| Formula | Symmetry | Case | Method | Remark | Result |
|---|---|---|---|---|---|
| tetragonal SrMnSbF(100) slab | No. 129 | outermost layer SrMnSbF, subsurface SrMnSbF | r2SCAN meta-GGA | - | m_loc of the uppermost Mn sites 4.17 μ_B |
| orthorhombic MnCoSi | Pnma | (001) surface, ending in Mn over Si | r2SCAN meta-GGA | - | m_loc of the uppermost Mn sites 3.76 μ_B; m_loc of the uppermost Co sites 1.05 μ_B |
| cubic PuSn3(110) slab | No. 221 | outermost layer half a plane of PuSn, subsurface 2 Sn | r2SCAN meta-GGA | - | m_loc of the uppermost Pu sites 5.29 μ_B |
| cubic ZnMo2O4(110) slab | No. 227 | outermost layer half a plane of MoO2, subsurface ZnMoO2, MoO2 and ZnMoO2 | r2SCAN+U | - | m_loc of the uppermost Mo sites 1.93 μ_B |
| triclinic C2H12F6N2O6P2U2(-111) slab | No. 2 | outermost layer H, subsurface HF | r2SCAN+rVV10 | - | m_loc of the uppermost U sites 1.61 μ_B |
| hexagonal gadolinium scandate(11-20) slab | No. 194 | outermost layer GdScO3, subsurface GdScO3 | r2SCAN meta-GGA | - | m_loc of the uppermost Gd sites 6.81 μ_B |
| orthorhombic Cu2In2O5(110) slab | No. 33 | outermost layer O, subsurface Cu, InO (out of In2O) and InO3 | r2SCAN meta-GGA | - | m_loc of the uppermost Cu sites 0.61 μ_B |
| monoclinic Ni5O6(110) slab | No. 12 | outermost layer O, subsurface Ni | r2SCAN meta-GGA | - | m_loc of the uppermost Ni sites 1.35 μ_B |
| trigonal LaFeN2(01-12) slab | No. 152 | outermost layer N, subsurface N and FeN | r2SCAN meta-GGA | - | m_loc of the uppermost Fe sites 1.83 μ_B |
| trigonal NiMn2O6(10-11) slab | No. 162 | outermost layer O, subsurface O and Mn | r2SCAN meta-GGA | - | m_loc of the uppermost Mn sites 1.49 μ_B; m_loc of the uppermost Ni sites 1.67 μ_B |
| orthorhombic EuSi6(110) slab | No. 63 | outermost layer 2 Si, subsurface Eu | r2SCAN meta-GGA | - | m_loc of the uppermost Eu sites 6.87 μ_B |
| orthorhombic MnFe3Al2(010) slab | No. 65 | outermost layer FeAl, subsurface MnFe | r2SCAN meta-GGA | - | m_loc of the uppermost Fe sites 2.75 μ_B; m_loc of the uppermost Mn sites 3.11 μ_B |
| tetragonal SrMn2As2(001) slab | No. 139 | outermost layer half a plane of Sr, subsurface As | r2SCAN meta-GGA | The ionisation energy lies outside the usual range, so it may be wrong | m_loc of the uppermost Mn sites 3.88 μ_B |
| tetragonal FeCoGa(110) slab | No. 107 | outermost layer FeCoGa, subsurface FeCoGa | r2SCAN meta-GGA | - | m_loc of the uppermost Fe sites 3.00 μ_B; m_loc of the uppermost Co sites 1.84 μ_B |
| GdTi2O5 | Pbam | (101) surface, ending in Ti over GdO2, pattern: 2 of 2 that end so | r2SCAN+U | - | m_loc of the uppermost Gd sites 6.84 μ_B; m_loc of the uppermost Ti sites 0.43 μ_B |
| orthorhombic Ho3CrB7(100) slab | No. 63 | outermost layer Ho3CrB7, subsurface Ho3CrB7 | r2SCAN meta-GGA | 4f moments left out | m_loc of the uppermost Cr sites 2.60 μ_B |
| orthorhombic NbCoP(210) slab | No. 62 | outermost layer P, subsurface Nb | r2SCAN meta-GGA | - | m_loc of the uppermost Co sites 1.10 μ_B |
| tetragonal SrFeCoGe2(001) slab | No. 119 | outermost layer half a plane of Sr, subsurface Ge | r2SCAN meta-GGA | - | m_loc of the uppermost Fe sites 2.62 μ_B; m_loc of the uppermost Co sites 1.54 μ_B |
| tetragonal ErMn2Si2(001) slab | No. 139 | outermost layer half a plane of Er, subsurface Si | r2SCAN meta-GGA | 4f moments left out | m_loc of the uppermost Mn sites 2.58 μ_B |
| tetragonal Cu3MnS4(001) slab | No. 121 | outermost layer half a plane of Cu, subsurface 2 S | r2SCAN meta-GGA | - | m_loc of the uppermost Mn sites 2.90 μ_B |
| tetragonal Fe2AlGe(111) slab | No. 123 | outermost layer Fe2AlGe, subsurface Fe2AlGe | r2SCAN meta-GGA | - | m_loc of the uppermost Fe sites 2.66 μ_B |
| MnVF5 | C2/c | (11-2) surface, ending in 2 F over F | r2SCAN+U | - | m_loc of the uppermost Mn sites 4.19 μ_B; m_loc of the uppermost V sites 1.54 μ_B |
| Sr2Fe3O3Se2 | Pbam | (100) surface, ending in O over Fe and SrSe | r2SCAN meta-GGA | - | m_loc of the uppermost Fe sites 3.18 μ_B |
| Ba2V3O9 | P21 | (10-1) surface, ending in O (out of BaO) over Ba (out of BaO) and O | r2SCAN meta-GGA | - | m_loc of the uppermost V sites 0.00 μ_B |
| tetragonal ScMnAsO(102) slab | No. 129 | outermost layer MnO, subsurface As | r2SCAN meta-GGA | - | m_loc of the uppermost Mn sites 4.00 μ_B |
| trigonal ytterbium oxyselenide(01-11) slab | No. 164 | outermost layer O, subsurface Yb | r2SCAN meta-GGA | - | m_loc of the uppermost Yb sites 0.85 μ_B |
| tetragonal Cu2Te2O5Cl2(110) slab | No. 81 | outermost layer O, subsurface Cl | r2SCAN meta-GGA | - | m_loc of the uppermost Cu sites 0.64 μ_B |
| tetragonal Ag2MnGeS4(110) slab | No. 82 | outermost layer half a plane of AgMn, subsurface S | r2SCAN meta-GGA | - | m_loc of the uppermost Mn sites 4.15 μ_B |
| CoMnO3 | R-3 | (10-14) surface, ending in O over 2 O | r2SCAN+U | - | m_loc of the uppermost Mn sites 2.60 μ_B; m_loc of the uppermost Co sites 2.50 μ_B |
| LiCeP4O12 | C2/c | (20-1) surface, ending in O over O and P | r2SCAN+U | - | m_loc of the uppermost Ce sites 0.94 μ_B |
| cubic Cr3IrN(110) slab | No. 221 | outermost layer half a plane of Cr, subsurface CrIrN | r2SCAN meta-GGA | - | m_loc of the uppermost Cr sites 2.58 μ_B |
| tetragonal SCBO(001) slab | No. 121 | outermost layer half a plane of Sr, subsurface CuO | r2SCAN meta-GGA | - | m_loc of the uppermost Cu sites 0.64 μ_B |